DFT results

Q: What does SCAN give for ScGe$_2$SbS$_5$ [#156]?
A: The harmonic mean of the directional hole effective masses is 0.775 mₑ.

Task: estimate the DFT-LDA result for ordered ZnSe$_{0.5}$Te$_{0.5}$ [#115] (+3% axial strain in the [001] direction).
Answer: harmonic mean of the directional hole effective masses 0.178 mₑ, strain energy 3.411 meV atom⁻¹ and uniaxial stress σ (positive in tension) 1.579 GPa

Task: estimate the PBE+D3 result for rhombohedral Al$_4$C$_3$ (ε$_{biax}$ = +0.8% in the (0001) plane).
Answer: harmonic mean of the directional hole effective masses 0.775 mₑ, strain energy 1.968 meV atom⁻¹ and mean in-plane stress σ$_∥$ (positive = tensile) 3.395 GPa

Q: What does SCAN give for Lu2TaNbO8 [P2] (-2.25% uniaxial strain along [100])?
A: The harmonic mean of the directional hole effective masses is 1.694 mₑ.

Q: What does SCAN give for stishovite (SiO$_2$) [#136]?
A: The harmonic mean of the directional hole effective masses is 1.233 mₑ.

Task: estimate the DFT (PBE) result for CaSrHfSnO6 [Pmmm] (remark: doubtful).
Answer: harmonic mean of the directional hole effective masses 1.224 mₑ

Q: What does DFT-LDA give for Al3PAs2 [P3m1] (+2% biaxial strain in the (10-10) plane, other dimensions held)?
A: The harmonic mean of the directional hole effective masses is 0.252 mₑ.

Task: estimate the r2SCAN meta-GGA result for O3-ScNaO$_2$ [#166] (ε$_{biax}$ = +1% in the (0001) plane) (remark: doubtful).
Answer: harmonic mean of the directional hole effective masses 1.032 mₑ

Q: What does PBE+D3(BJ) give for ordered Mg$_{0.5}$Zn$_{0.5}$SnO$_2$ [#99]?
A: The harmonic mean of the directional hole effective masses is 0.684 mₑ.

Task: estimate the GFN1-xTB (tight binding) result for zinc-blende BP [F-43m] (+1.5% biaxial strain in the (110) plane, other dimensions held).
Answer: harmonic mean of the directional hole effective masses 0.234 mₑ, strain energy 6.910 meV atom⁻¹ and mean in-plane stress σ$_∥$ (positive = tensile) 5.948 GPa

Task: estimate the r2SCAN+D4 result for antifluorite Rb$_2$S [#225] (remark: doubtful).
Answer: harmonic mean of the directional hole effective masses 2.801 mₑ

Task: estimate the mBJ result for Mg$_2$CaSb$_2$ [#164] (ε$_{biax}$ = -1.5% in the (0001) plane).
Answer: harmonic mean of the directional hole effective masses 0.284 mₑ

Task: estimate the DFT (PBE) result for AuPSn$_2$O$_6$ [#25] (remark: doubtful: the gap is so narrow that the bands may be inverted).
Answer: harmonic mean of the directional hole effective masses 1.663 mₑ

Task: estimate the DFT (PBEsol) result for a sheet of Sn3Ge5S4Se4 (+3% biaxial strain in its plane).
Answer: harmonic mean of the directional hole effective masses 0.327 mₑ, strain energy 11.67 meV atom⁻¹ and avg. in-plane σ$_{2D}$ (tension > 0) 2.893 N/m

Q: What does DFT (PBE) give for β-BiKS$_2$ (remark: doubtful)?
A: The harmonic mean of the directional hole effective masses is 1.980 mₑ.

Q: What does mBJ give for MgGeO2 [R-3m]?
A: The harmonic mean of the directional hole effective masses is 0.666 mₑ.